{"compound": "YTl₃F₆", "space_group": "P2₁/c", "method": "DFT-r2SCAN", "net magnetic moment [μB/formula unit]": 0.00}
{"compound": "MgGe₂VO₆", "space_group": "P2₁/c", "method": "r2SCAN+U", "net magnetic moment [μB/formula unit]": 0.00}
{"compound": "CoIrHfSc", "space_group": "F-43m", "method": "BEEF-vdW", "net magnetic moment [μB/formula unit]": 0.98}
{"compound": "NiDy₂BaO₅", "space_group": "Immm", "method": "r2SCAN+U", "remark": "4f moments left out", "net magnetic moment [μB/formula unit]": 0.00}